Simulation summary

Q: What does HSE06 give for Cd3ZnS2Te2 (Pm)?
A: The unit cell volume (8 atoms) is 229.2 Å³.

Q: What does r2SCAN give for Ba2InTaO6 (Fm-3m)?
A: The cell volume V is 572.8 Å³, the number of atoms in the cell is 40 and the volume per atom is 14.32 Å³.